Simulation summary

Ca2Pd5Zn5 (space group Pmmm, no. 47) by r²SCAN => volume-normalized absorption cross section of a small nanosphere in water (400–700 nm) 25 μm²/μm³, volume-normalized absorption cross section of a small nanosphere in water (700–1350 nm) 4.5 μm²/μm³
RhIn2S4 (space group Imma, no. 74), neutral indium-site vacancy (V_{In}) (4-fold site), 28-atom cell, from the pure elements by r²SCAN => defect formation energy 0.7 eV
Sc6Zn5Sn (space group Cmmm, no. 65), (001) slab, top layer Zn2Sn, then 3 Sc and, on the other side, top layer 3 Sc, then 3 Zn by r²SCAN => γ_avg 1.49 J/m², mean tensile surface stress averaged over in-plane directions 1.4 N/m
ordered Ba0.8Ca0.2Te (space group I4/mmm, no. 139) by GGA-PBEsol => static dielectric constant κ 16
Zr4TaWTc4C5 (space group Pmmn, no. 59), (001) slab by r²SCAN => surface formation energy 1.6 J/m²
Ta3N5(110) with a Ni(111) overlayer by r2SCAN+rVV10 => interface distance d_int 1.34 Å
AlGeP (space group P3m1, no. 156), neutral germanium-site vacancy (V_{Ge}), site 1a at 0 0 0.74, Ge-rich by r²SCAN => formation energy before relaxation 3.49 eV
Mo3NH3 (space group P-3m1, no. 164) by r²SCAN => atomic volume 9 Å^3/atom
C10H20Cl2N2O2Si2 (space group P21/c) by r2SCAN+rVV10 => average Bader volume per N atom 10.7 Å^3, average Bader volume per H atom 6.6 Å^3, average Bader volume per Si atom 4.4 Å^3, average Bader volume per C atom 10.3 Å^3, average Bader volume per O atom 15.6 Å^3, average Bader volume per Cl atom 33.3 Å^3
ordered CdSe0.2S0.8 (space group R3m, no. 160), at 300 K by r2SCAN+rVV10 => cubic anharmonic force as a percentage of the harmonic force at classical thermal displacements 24, four-phonon scattering as a percentage of all scattering of heat-carrying phonons 36, off-diagonal contribution to lattice thermal conductivity in percent 2
Pa2O2Se2S (space group R-3m, no. 166) by r2SCAN+rVV10 => shortest Pa–O bond length 2.22 Å, shortest Pa–Se bond length 2.88 Å, shortest O–S bond length 2.94 Å
Nd4Co3O10 (space group P21/c) by HSE (remark: 4f levels left out) => calculated band gap E_g 0.0 eV
SrPt2Ga2 (space group I4/mmm, no. 139) by r²SCAN => ρλ along the worst axis 22.6 ×10⁻¹⁶ Ω m²
CaY2Te2Se2 (space group P2/m, no. 10), at 600 K by r2SCAN+rVV10 => lattice contribution to the thermal conductivity parallel to a 2.3 W m-1 K-1, lattice thermal conductivity κ_l in the b direction 2.6 W m-1 K-1, κ_L,c 1.6 W m-1 K-1
Ta14WIr (space group Cmmm, no. 65) by r²SCAN => elastic modulus c11 326 GPa, elastic modulus c12 168 GPa, elastic modulus c13 164 GPa, elastic modulus c22 320 GPa, elastic modulus c23 168 GPa, elastic modulus c33 327 GPa
WMo5Rh6 (space group Cmmm) by r²SCAN => tungsten 5d density of states at the Fermi energy per eV per tungsten atom 0.45, molybdenum 4d density of states at the Fermi energy per eV per molybdenum atom 0.55, rhodium 4d density of states at the Fermi energy per eV per rhodium atom 0.31